First-principles data

Formula & Space group & System & Method & Remark & Result & experiment \\
\hline
RhCu$_7$ & Fm$\bar{3}$m, cubic & - & r²SCAN & - & volume-normalised absorption cross-section of a small spherical particle in water over 400–700 nm 18 μm²/μm³; volume-normalised absorption cross-section of a small spherical particle in water over 700–1350 nm 3.4 μm²/μm³ & - \\
cubic HfO$_2$(110)/cubic CdS(110) heterojunction & - & - & r²SCAN+rVV10 with HSE06 band edges & - & valence band offset ΔE$_v$ (positive if lower in the substrate) -1.14 eV; conduction band offset ΔE$_c$ (positive if lower in the substrate) 2.18 eV & - \\
Tl$_2$CdGeTe$_4$ & I$\bar{4}$2m, tetragonal & - & r²SCAN+rVV10 & - & bulk modulus 27 GPa & - \\
ordered Cd$_{0.8}$Zn$_{0.2}$S & R3m, rhombohedral & - & a search for surface states (r²SCAN) & - & calculated extension of empty surface states into the gap from the conduction band edge 0.00 eV; calculated in-gap extent of occupied surface states above the bulk VBM 0.00 eV; calculated total extent of surface states into the band gap 0.00 eV & - \\
Na$_6$LiSc$_{14}$As$_7$S$_{14}$ & R3, rhombohedral & - & r²SCAN+rVV10 & - & bulk modulus 62 GPa & - \\
cubic V$_3$Sn(100) on top of tetragonal SnO$_2$(100) & - & - & r²SCAN+rVV10 with HSE06 band edges & this method failed a lab check: a barrier's change between two metals on one substrate & Φ$_{Bn}$ -0.479 eV; Φ$_{Bp}$ 3.33 eV & - \\
HfTi5V2N4 & Pm & neutral N interstitial, 36-atom cell, from the pure elements & HSE06 & doubtful: it includes the strain energy of another functional's geometry & defect formation enthalpy ΔH$_f$ -2.55 eV & - \\
HfZrCoRh & F$\bar{4}$3m, cubic & - & r²SCAN & - & volume magnetization μ$_{0M}$ 0.29 T; spin polarization at the Fermi level 24 % & - \\
MoTe$_4$Br & P$\bar{1}$, triclinic & - & r²SCAN + spin-orbit coupling & The undoped crystal's own electrons and holes change the coefficient by 10 μV/K or more up to 10¹⁹ per cm³ at 900 K, and the second set's often at heavier doping and lower temperature too. Those values, of which some even have their sign reversed, hang on the gap, and on giving electrons and holes the same relaxation time. r2SCAN usually makes a gap too narrow. HSE06 gives these bands a gap of 1.29 eV & Seebeck coefficient along the maximum-conductivity direction at zero doping and T = 600 K -613 μV/K; Seebeck coefficient along the maximum-conductivity direction at zero doping and T = 900 K -477 μV/K; Seebeck coeff. (intrinsic, 2nd most conductive direction, 600 K) -197 μV/K; Seebeck coeff. (intrinsic, 2nd most conductive direction, 900 K) -146 μV/K; thermopower S at 600 K (undoped, direction of third-highest electrical conductivity) 40 μV/K; thermopower S at 900 K (undoped, direction of third-highest electrical conductivity) 96 μV/K & - \\
Ba$_2$HfZrN$_4$ & P4mm, tetragonal & - & r²SCAN & signs depend on the cell's orientation & e$_{15}$ component of the piezoelectric stress tensor 0.04 C m⁻²; e$_{31}$ component of the piezoelectric stress tensor 0.07 C m⁻²; e$_{33}$ component of the piezoelectric stress tensor 0.15 C m⁻² & - \\
Sc$_2$IrPd & P4/mmm, tetragonal & - & r²SCAN & - & V$_{zz}$ at the Sc nucleus -2.15 ×10²¹ V/m²; asymmetry parameter of the electric field gradient at Sc 0.71; size of the Sc NMR quadrupolar coupling C$_Q$ 11.5 MHz; highest-frequency Sc NQR line 2.32 MHz; V$_{zz}$ at the Pd nucleus 1.16 ×10²¹ V/m²; asymmetry parameter of the electric field gradient at Pd 0.00 & - \\
Mn3RhAs4 & P2/m & - & r²SCAN & - & formation energy from the elements -0.43 eV per atom & - \\
tavorite-type LiV(PO$_4$)F & - & at 300 K & r²SCAN+U & - & a-axis κ$_{ph}$ within one 100 nm crystallite 2.7 W/m-K; lattice thermal conductivity along the b axis within a single 100 nm grain 4.0 W/m-K; lattice thermal conductivity κ$_L$ of an individual 100 nm crystallite along the c axis 2.7 W/m-K & - \\
CdP$_4$ & P2$_1$/c, monoclinic & holes & r²SCAN + spin-orbit coupling & The undoped crystal's own electrons and holes change the coefficient by 10 μV/K or more up to 10¹⁹ per cm³ at 900 K, and the second set's often at heavier doping and lower temperature too. Those values hang on the gap, and on giving electrons and holes the same relaxation time. r2SCAN usually makes a gap too narrow. HSE06 gives these bands a gap of 1.03 eV & maximum PF/τ at 300 K with a Seebeck coefficient of at least 100 μV/K in magnitude 3.4 ×10¹⁰ W/(m K² s) & - \\
C15 TaV$_2$ & Fd$\bar{3}$m, cubic & +0.8% biaxial strain in the (111) plane & PET-MAD-S 1.6 (machine-learned potential) & without LO-TO splitting & ω$_{max}$(Γ) 315 cm-1 & - \\
ordered Ba$_{0.5}$Sr$_{0.5}$Te & R$\bar{3}$m, rhombohedral & - & Meep, on r²SCAN with the gap of HSE06 & - & wire-grid polarisation extinction ratio for 248 nm light 33.5 dB; wire-grid polarizer transmittance at 248 nm 44 % & - \\
BaRh$_2$Si$_9$ & C2/c, monoclinic & conduction-band electrons & r²SCAN + spin-orbit coupling & The undoped crystal's own electrons and holes change the coefficient by 10 μV/K or more up to 10¹⁹ per cm³ at 300 K, up to 10²⁰ at 600 K and up to 10²⁰ at 900 K, and the second set's often at heavier doping and lower temperature too. Those values, of which some even have their sign reversed, hang on the gap, and on giving electrons and holes the same relaxation time. HSE06 gives these bands a gap of 0.33 eV & maximum S²σ/τ at 300 K 6.0 ×10¹⁰ W/(m K² s); maximum S²σ/τ at 600 K 12 ×10¹⁰ W/(m K² s); maximum S²σ/τ at 900 K 16 ×10¹⁰ W/(m K² s) & - \\
SrMg$_2$FeH$_8$ & P$\bar{3}$m1, trigonal & - & HSE06 & - & calculated minimum direct energy gap 3.97 eV; calculated band gap in the presence of spin-orbit coupling 3.86 eV & - \\
Rb3WF8 & Cmc21 & - & r²SCAN+U & - & volume magnetization μ$_{0M}$ 0.056 T & - \\
Cs$_2$PdClBr$_3$ & Amm2, orthorhombic & - & r²SCAN & - & ρ 3.710 g/cc; average nearest-neighbor distance ⟨d$_{NN}$⟩ 2.739 Å; a 4.815 Å; b 10.74 Å; length of lattice vector c 11.21 Å; mean bond length between the Cs site and its 8 nearest neighbours 3.666 Å & - \\
rhombohedral B$_4$C & - & on the r2SCAN structure & HSE06 & - & calculated minimum direct energy gap 2.55 eV & band gap = 2.09 eV (boron carbide, exact stoichiometry not stated; later revised value) \\
Ca$_5$Zn$_4$Ge & P4/mmm, tetragonal & - & r²SCAN & - & ε$_1$ at 633 nm -5.5; imaginary permittivity ε″ at 633 nm 9.7 & - \\
CuMnGaS$_3$ & Cm, monoclinic & - & r²SCAN & - & volume 19.5 A^3/atom & - \\
GeS & I4/m, tetragonal & - & r²SCAN+rVV10 & - & rigidity modulus 11.0 GPa; Young's modulus E 28.3 GPa; negative ratio of transverse to axial strain 0.29; ρ 3.53 g/cc; bulk modulus 20.3 GPa; universal anisotropy 4.0 & GeS (alpha-SnS type, Pnma): bulk modulus = 40.7 GPa; GeS (amorphous): density = 3.31 g/cm³ \\